Compound  Symmetry  Case  Theory  Remark  ΔHf (EF = E_VBM + Eg/2) [eV]
Ta2Ni3S8  Pbam  Tm on Ni's site, site 4g at 0.15 0.27 0, in the growth that favours it most  r²SCAN with HSE06 band edges  further charges may be stable  2.02
PdSeO3  P21/m  interstitial Pd, in equilibrium with the phases into which the crystal would decompose  r²SCAN+rVV10 with HSE06 band edges  -  1.77
delafossite silver aluminate  #166  Al-site vacancy (V_{Al}), reservoirs: phases into which the host would decompose  r²SCAN with HSE06 band edges  further charges may be stable  4.33
chalcopyrite MgSiAs2  I-42d  P on Si's site, in the growth that favours it most  r²SCAN with HSE06 band edges  further charges may be stable  1.16
cubic zirconium oxysulfide  -  N-on-O substitution (N_{O}), in the growth limit that most favours this defect  r²SCAN with HSE06 band edges  -  0.85
YPS  #62  Cl-on-S substitution (Cl_{S}), growth environment most conducive to this defect, lattice site 4c (0.49, 0.25, 0.69)  r²SCAN with HSE06 band edges  -  -0.12
Sr3GeO5  #130  Li-on-Sr substitution (Li_{Sr}), Wyckoff position 8f (0.06, 0.94, 0.25), at the chemical potential limit most favorable to the defect  r²SCAN with HSE06 band edges  further charges may be stable  0.40
ZnAs2  P43212  interstitial H, in the growth that favours it most  r²SCAN with HSE06 band edges  -  1.66